- B2 TiCo (space group Pm-3m), double counting: fixed, kelvin: 600: PBEsol+DMFT at 600 K with a fixed double counting proportion of states on the magnetic ions at the poorer edge of the DMFT band gap, defined as 0 if the gap is absent or set by a broad band 0.0 %, electronic heat capacity coefficient by DMFT 10.6 mJ/(mol K²)
- NaRuO$_{2}$ (space group Fd$\bar{3}$m), double counting: following, kelvin: 600: PBEsol+DMFT at 600 K proportion of states on the magnetic ions at the poorer edge of the DMFT band gap, defined as 0 if the gap is absent or set by a broad band 0.0 %, electronic heat capacity coefficient by DMFT 84.0 mJ/(mol K²)
- PbCrO$_{3}$ (space group Pm$\bar{3}$m): PBEsol+DMFT at 600 K proportion of states on the magnetic ions at the poorer edge of the DMFT band gap, defined as 0 if the gap is absent or set by a broad band 0.0 %, electronic heat capacity coefficient by DMFT 27.5 mJ/(mol K²)
- Ti$_{4}$Sb$_{2}$N (space group I4/mmm), double counting: fixed, kelvin: 600: PBEsol+DMFT at 600 K with a fixed double counting proportion of states on the magnetic ions at the poorer edge of the DMFT band gap, defined as 0 if the gap is absent or set by a broad band 0.0 %, electronic heat capacity coefficient by DMFT 33.6 mJ/(mol K²)
- perovskite LaPdO3: PBEsol+DMFT at 600 K proportion of states on the magnetic ions at the poorer edge of the DMFT band gap, defined as 0 if the gap is absent or set by a broad band 0.0 %, electronic heat capacity coefficient by DMFT 6.0 mJ/(mol K²)
- ZrNi$_{4}$P$_{2}$ (space group P4$_{2}$/mnm): PBEsol+DMFT at 600 K with a fixed double counting proportion of states on the magnetic ions at the poorer edge of the DMFT band gap, defined as 0 if the gap is absent or set by a broad band 0.0 %, electronic heat capacity coefficient by DMFT 19.6 mJ/(mol K²)
- KY2Ti2O5S2 (space group P4/mmm): PBEsol+DMFT at 600 K proportion of states on the magnetic ions at the poorer edge of the DMFT band gap, defined as 0 if the gap is absent or set by a broad band 0.0 %, electronic heat capacity coefficient by DMFT 30 mJ/(mol K²)
- SrV$_{3}$S$_{6}$ (space group C2/m), double counting: fixed, kelvin: 600: PBEsol+DMFT at 600 K with a fixed double counting proportion of states on the magnetic ions at the poorer edge of the DMFT band gap, defined as 0 if the gap is absent or set by a broad band 0.0 %, electronic heat capacity coefficient by DMFT 97 mJ/(mol K²)